Compound, Symmetry, System, observed, Theory, Remark, Result
Ir1 Sn1 V6, #200, -, -, r²SCAN, -, DOS(E_F) (with SOC) 0.92 per eV per atom
Mg3 Pd12 Sc1, #123, -, -, r²SCAN, -, elastic constant C11 178 GPa; elastic constant C12 129 GPa; elastic constant C13 133 GPa; elastic constant C33 174 GPa; elastic constant C44 71.8 GPa; elastic constant C66 70.2 GPa
BiAsTe3, P21/m, holes, -, r²SCAN+SOC, "The undoped crystal's own electrons and holes change the coefficient by 10 μV/K or more up to 10¹⁸ per cm³ at 300 K, up to 10²⁰ at 600 K and up to 10²⁰ at 900 K, and the second set's often at heavier doping and lower temperature too. Those values, of which some even have their sign reversed, hang on the gap, and on giving electrons and holes the same relaxation time. r2SCAN usually makes a gap too narrow. HSE06 gives these bands a gap of 0.40 eV", (PF/τ)_max (300 K) 17 ×10¹⁰ W/(m K² s); (PF/τ)_max (600 K) 31 ×10¹⁰ W/(m K² s); (PF/τ)_max (900 K) 37 ×10¹⁰ W/(m K² s)
Pd8PtSb2, Immm, -, -, r²SCAN, -, color coordinate L* 82; a* value 0.00; CIE b* 4; chroma C* 4
α-lead dioxide, #60, -, -, HSE06+SOC, -, "electron effective mass along the lightest direction 0.10 mₑ; maximum electron effective mass m*_e,max over all directions 0.12 mₑ; density-of-states mass of conduction electrons 0.10 mₑ; N_c at 300 K 8.4e+17 cm⁻³; hole effective mass 1.3 mₑ; smallest eigenvalue of the hole effective mass tensor 0.51 mₑ"
Ir1 Li1 Sn1 Zr1, #216, -, -, HSE06, -, theoretical energy gap 2.18 eV
Bi2 Hf1 Sr1, #166, -, -, r²SCAN+rVV10, -, Sr 4d contribution to N(E_F) in states per eV per Sr atom 0.13; Hf 5d contribution to N(E_F) in states per eV per Hf atom 0.32; Bi 6s contribution to N(E_F) in states per eV per Bi atom 0.002; Bi 6p contribution to N(E_F) in states per eV per Bi atom 0.11
β-silicon nitride, -, "Pb at the Si position, with 16.7% lead", undoped Si3N4 (amorphous): band gap 5.0 eV (stoichiometric), HSE06, -, theoretical largest spacing between adjacent energy levels near the Fermi level 3.119 eV; theoretical energy of the lowest unoccupied state relative to the highest occupied state 3.119 eV